Within r2SCAN+rVV10, ReAl (P4/nmm, #129) is found to have a transport spin polarisation Pt (negative for minority spin) of 0.0 %, a square root of the Fermi-surface average of v_F² of 4.06 10⁵ m/s, a minimum directional plasma frequency of 1.96 eV, a ρλ product of 45.1 10⁻¹⁶ Ω m², a ρ0λ along the optimal transport axis of 43.9 10⁻¹⁶ Ω m² and a ρλ figure of merit along the least favorable axis of 47.8 10⁻¹⁶ Ω m².
Within r2SCAN+rVV10, LiCa2NiN2 (Pmmm, #47) is found to have a transport spin polarisation Pt (negative for minority spin) of 0.0 %, a square root of the Fermi-surface average of v_F² of 5.57 10⁵ m/s, a minimum directional plasma frequency of 0.44 eV, a ρλ product of 24.6 10⁻¹⁶ Ω m², a ρ0λ along the optimal transport axis of 8.4 10⁻¹⁶ Ω m² and a max. plasma freq. of 5.69 eV.
Li5Al6H2F2 (R-3m, #166) was studied in r2SCAN+rVV10, where its transport spin polarisation Pt (negative for minority spin) equals 0.0 %, its square root of the Fermi-surface average of v_F² equals 9.83 10⁵ m/s, its ρλ product equals 17.0 10⁻¹⁶ Ω m², its ρ0λ along the optimal transport axis equals 11.3 10⁻¹⁶ Ω m², its largest principal plasma frequency equals 6.94 eV and its largest minus smallest principal plasma frequency equals 6.82 eV.
CoCuBe2 (P4/mmm, #123) was studied in r2SCAN, where its transport spin polarisation Pt (negative for minority spin) equals 0.0 %.
Within r2SCAN, CuZr3Te6 (P31m, #157) is found to have a transport spin polarisation Pt (negative for minority spin) of 0.0 %, a minimum directional plasma frequency of 1.18 eV, a largest principal plasma frequency of 2.54 eV, a ρλ product of 44.4 10⁻¹⁶ Ω m², a ρ0λ along the optimal transport axis of 33.2 10⁻¹⁶ Ω m² and a ρλ figure of merit along the least favorable axis of 137.9 10⁻¹⁶ Ω m².
LiRhSn4 (I4/mcm, #140) was studied in r2SCAN, where its transport spin polarisation Pt (negative for minority spin) equals 0.0 %.